At the PET-OMat-S (machine-learned potential) level, orthorhombic Ti$_2$NbTaCo$_4$Si$_4$ [Pmm2, #25] (remark: doubtful: the cell and its end members may not have kept one structure) shows a ΔH$_{mix}$ relative to Ti$_3$TaCo$_4$Si$_4$ (Pmm2) and Nb$_3$TaCo$_4$Si$_4$ (Pmm2) of -15.54 meV per atom.